Simulation summary

- TiNiBaS<sub>3</sub> (space group #63): r2SCAN spontaneous magnetization 0.010 T, degree of spin polarisation at the Fermi energy 56 %
- MoMnMg<sub>2</sub>O<sub>6</sub> (space group #1): r2SCAN+U spontaneous magnetization 0.55 T